{"compound": "C6H6ON2S2", "space_group": "P21/c, no. 14", "method": "r2SCAN+rVV10", "unit cell volume (68 atoms) [Å³]": 761.6}
{"compound": "TaMo7", "space_group": "I4/mmm", "method": "EAM (force field)", "cell volume (16 atoms) [Å³]": 253.6}
{"compound": "Mn9Co8ZnAl18", "space_group": "C2/m, no. 12", "method": "r²SCAN", "unit cell volume (72 atoms) [Å³]": 907.2, "volume per atom [Å³]": 12.60}
{"compound": "chalcopyrite MgSiP2", "space_group": "I-42d", "method": "r²SCAN", "volume of the conventional unit cell [Å³]": 333.8, "number of atoms in the cell": 16}
{"compound": "Ti2TaZn6", "space_group": "P6/mmm, no. 191", "method": "GGA-PBEsol", "volume of the unit cell (Z = 1) [Å³]": 132.1}
{"compound": "Mg4S3Te", "space_group": "R3m", "method": "DFT-LDA", "unit cell volume (hexagonal axes) [Å³]": 595.5, "number of atoms in the cell": 24}
{"compound": "Ga6PAs2Sb3", "space_group": "Cm, no. 8", "method": "MACE-MPA-0 (machine-learned potential)", "cell volume V [Å³]": 625.0, "number of formula units Z": 2, "volume per atom [Å³]": 26.04}
{"compound": "Na2UO4", "space_group": "I4/mmm", "method": "LDA+U+SOC", "unit cell volume [Å³]": 211.1, "number of atoms in the cell": 14}
{"compound": "3C-SiC", "method": "PET-MAD-S 1.6 (machine-learned potential)", "unit cell volume [Å³]": 82.78, "number of formula units Z": 4}
{"compound": "PbLaPSe", "space_group": "R3m", "method": "r²SCAN", "volume of the unit cell (hexagonal axes, 12 atoms) [Å³]": 349.9, "volume per atom [Å³]": 29.16}
{"compound": "CuMg4V2O10", "space_group": "P1, no. 1", "method": "HSE", "volume of the conventional unit cell (Z = 2) [Å³]": 374.0}
{"compound": "K2SiS4", "space_group": "C2/c, no. 15", "method": "r²SCAN", "unit cell volume (Z = 8) [Å³]": 1555}
{"compound": "Lu2Cd2O5", "space_group": "Cmcm", "method": "HSE", "unit-cell volume [Å³]": 480.6, "number of atoms in the cell": 36}
{"compound": "Cs2MoS4", "space_group": "Pnma, no. 62", "method": "r2SCAN+rVV10", "conventional cell volume (Z = 4) [Å³]": 916.2, "volume per atom [Å³]": 32.72}
{"compound": "Co3AlFe2", "space_group": "P-3m1", "method": "EAM (force field)", "volume of the unit cell [Å³]": 71.16, "number of formula units Z": 1}
{"compound": "NbNi6Al", "space_group": "P4/mmm", "method": "r²SCAN", "unit-cell volume [Å³]": 91.84, "number of formula units Z": 1, "volume per atom [Å³]": 11.48}
{"compound": "Ga4Si3P3N13", "space_group": "P-43n, no. 218", "method": "GGA-PBEsol", "cell volume V (46 atoms) [Å³]": 518.0}
{"compound": "K2HgZnAs2", "space_group": "P-6m2, no. 187", "method": "r²SCAN", "cell volume [Å³]": 169.9, "number of atoms in the cell": 6}
{"compound": "MgIn2As2", "space_group": "R-3m, no. 166", "method": "r²SCAN", "unit cell volume (hexagonal axes) [Å³]": 373.3, "number of formula units Z": 3}
{"compound": "HfTaB4", "space_group": "Immm", "method": "optB86b-vdW", "unit cell volume (Z = 2) [Å³]": 114.0}
{"compound": "SnSi2O6", "space_group": "C2, no. 5", "method": "PET-MAD-S 1.6 (machine-learned potential)", "volume of the unit cell (18 atoms) [Å³]": 256.6}
{"compound": "MgSbF5", "space_group": "Immm, no. 71", "method": "PET-MAD-S 1.6 (machine-learned potential)", "unit cell volume (Z = 2) [Å³]": 201.0}
{"compound": "Cs4BiTaH12", "space_group": "P-3m1, no. 164", "method": "PW91", "conventional cell volume [Å³]": 361.7, "number of atoms in the cell": 18}
{"compound": "InAlTe2", "space_group": "I4cm", "method": "r2SCAN+rVV10", "volume of the conventional unit cell [Å³]": 489.3, "number of atoms in the cell": 16}